[vdW-DF] Sr2NbRuO6 (space group I4/m): conventional cell volume = 265.7 Å³, number of atoms in the cell = 20